Simulation summary

At the r2SCAN meta-GGA level, CsTl(SO4)2 [R-3, no. 148] shows a closest S–O contact distance of 1.45 Å, a closest Tl–O contact distance of 2.25 Å and a closest Cs–O contact distance of 3.12 Å.
According to r2SCAN meta-GGA, Ba2Mg3In5 [Ibam, no. 72] has a closest Mg–In contact distance of 2.87 Å, a nearest-neighbour In–In distance of 2.96 Å and a closest Ba–In contact distance of 3.70 Å.
At the r²SCAN+U level, Sr3Ti2VO9 [C2/m, no. 12] shows a closest V–O contact distance of 1.85 Å, a closest Ti–O contact distance of 1.93 Å and a closest Sr–O contact distance of 2.71 Å.
According to r2SCAN meta-GGA, CoSn4 [I4_1/acd, no. 142] has a closest Co–Sn contact distance of 2.67 Å.
According to r2SCAN meta-GGA, MgPdPtGa [F-43m] has a closest Mg–Pd contact distance of 2.69 Å, a closest Mg–Pt contact distance of 2.69 Å and a closest Pd–Ga contact distance of 2.69 Å.
According to r²SCAN+U, Cr2VMoO6 [R3] has a closest Cr–O contact distance of 1.96 Å, a closest V–O contact distance of 2.00 Å and a closest Mo–O contact distance of 2.10 Å.
According to r²SCAN+rVV10, TlCePdSe3 [P21/m] has a closest Pd–Se contact distance of 2.47 Å, a closest Ce–Se contact distance of 2.83 Å and a closest Tl–Se contact distance of 3.25 Å.
At the r2SCAN meta-GGA level, La2Pt3ZnSn4 [P-4m2, no. 115] shows a closest Pt–Sn contact distance of 2.62 Å, a closest Zn–Sn contact distance of 2.70 Å and a closest La–Sn contact distance of 3.45 Å.
At the r2SCAN meta-GGA level, Zr2Ta2Ru [I4/mmm] shows a nearest-neighbour Ta–Ta distance of 2.78 Å and a closest Zr–Ru contact distance of 2.85 Å.
At the r²SCAN+rVV10 level, Sn5Te7 [P-3m1, no. 164] shows a closest Sn–Te contact distance of 2.96 Å.
According to r2SCAN meta-GGA, Na3Rh3SnO8 [R-3m, no. 166] has a closest Rh–O contact distance of 2.07 Å, a closest Sn–O contact distance of 2.08 Å and a closest Na–O contact distance of 2.40 Å.
At the r2SCAN meta-GGA level, SiP2O7 [P6_3/m, no. 176] shows a closest P–O contact distance of 1.51 Å and a closest Si–O contact distance of 1.77 Å.
At the r2SCAN meta-GGA level, Hf2MnNi9 [P4/mmm, no. 123] shows a closest Mn–Ni contact distance of 2.51 Å, a nearest-neighbour Ni–Ni distance of 2.51 Å and a closest Hf–Ni contact distance of 2.59 Å.
At the r²SCAN+rVV10 level, Cs2CdO2 [C2/m, no. 12] shows a closest Cd–O contact distance of 2.01 Å and a closest Cs–O contact distance of 2.83 Å.
At the r²SCAN+rVV10 level, C14H14Sn [P-1, no. 2] shows a closest C–H contact distance of 1.08 Å, a nearest-neighbour C–C distance of 1.37 Å and a closest Sn–C contact distance of 2.15 Å.
At the r2SCAN meta-GGA level, layered perovskite Sr2MoO4 [I4/mmm, no. 139] shows a closest Mo–O contact distance of 1.97 Å and a closest Sr–O contact distance of 2.42 Å.
According to r²SCAN+rVV10, ordered Mg0.5Cd0.5Br2 [C2/m, no. 12] has a closest Mg–Br contact distance of 2.68 Å and a closest Cd–Br contact distance of 2.76 Å.
At the r2SCAN meta-GGA level, Au8Ga3 [Cmmm, no. 65] shows a closest Au–Ga contact distance of 2.58 Å.
At the r2SCAN meta-GGA level, Y3MnPt12 [P4/mmm, no. 123] shows a closest Mn–Pt contact distance of 2.75 Å, a nearest-neighbour Pt–Pt distance of 2.75 Å and a closest Y–Pt contact distance of 2.87 Å.
At the r2SCAN meta-GGA level, SrIr2SiAs [I4mm, no. 107] shows a closest Ir–Si contact distance of 2.37 Å, a closest Ir–As contact distance of 2.50 Å and a closest Sr–As contact distance of 3.21 Å.
According to r²SCAN+rVV10, GaBrCl [C2/m, no. 12] has a closest Ga–Br contact distance of 2.30 Å and a closest Ga–Cl contact distance of 2.34 Å.
At the r²SCAN+rVV10 level, Ag4Br2Cl2F [C2/m, no. 12] shows a closest Ag–F contact distance of 2.51 Å, a closest Ag–Cl contact distance of 2.52 Å and a closest Ag–Br contact distance of 2.64 Å.
At the r2SCAN meta-GGA level, Sr2Au6Si [Fm-3m, no. 225] shows a closest Au–Si contact distance of 2.51 Å and a closest Sr–Au contact distance of 3.26 Å.
According to r2SCAN meta-GGA, TbPt4In [F-43m, no. 216] has a nearest-neighbour Pt–Pt distance of 2.67 Å, a closest Pt–In contact distance of 3.15 Å and a closest Tb–Pt contact distance of 3.15 Å.
According to r²SCAN+rVV10, TaMo2Se4S2 [R3m, no. 160] has a closest Ta–S contact distance of 2.47 Å and a closest Mo–Se contact distance of 2.53 Å.
At the r2SCAN meta-GGA level, LaY2Mg3Rh2Pt [Amm2, no. 38] shows a closest Mg–Pt contact distance of 2.66 Å, a closest Mg–Rh contact distance of 2.79 Å, a closest La–Rh contact distance of 2.98 Å and a closest Y–Rh contact distance of 2.99 Å.
At the r2SCAN meta-GGA level, magnesite (MgCO3) [R-3c] shows a closest C–O contact distance of 1.28 Å and a closest Mg–O contact distance of 2.10 Å.
According to r2SCAN meta-GGA, Li2CePaSe4 [P2/m, no. 10] has a closest Li–Se contact distance of 2.84 Å, a closest Pa–Se contact distance of 2.90 Å and a closest Ce–Se contact distance of 2.97 Å.
According to r2SCAN meta-GGA, LaNi9Si2 [I41/amd] has a closest Ni–Si contact distance of 2.32 Å and a closest La–Ni contact distance of 3.04 Å.
According to r2SCAN meta-GGA, YbB2O4 [Pbcn, no. 60] has a closest B–O contact distance of 1.33 Å and a closest Yb–O contact distance of 2.36 Å.
According to r²SCAN+rVV10, Cs2Tm2USe6 [C2/m, no. 12] has a closest Tm–Se contact distance of 2.83 Å, a closest U–Se contact distance of 2.84 Å and a closest Cs–Se contact distance of 3.58 Å.
According to r2SCAN meta-GGA, SrZrNi2As2 [P6_3/mmc, no. 194] has a closest Ni–As contact distance of 2.32 Å, a closest Zr–Ni contact distance of 2.80 Å and a closest Sr–As contact distance of 3.20 Å.